Simulation summary

Be2Sn2As3P (C2) by PBEsol, with HSE06's band energies => size of the Seebeck coefficient with 10¹⁸ holes per cm³, by that model 310 μV/K, holes' density-of-states mass on HSE06's bands 0.31 mₑ, weighted electron mobility, the mobility times the density-of-states mass to the power 3/2 190 cm²/(V s), weighted hole mobility, the mobility times the density-of-states mass to the power 3/2 150 cm²/(V s), ambipolar mobility 466 cm²/(V s)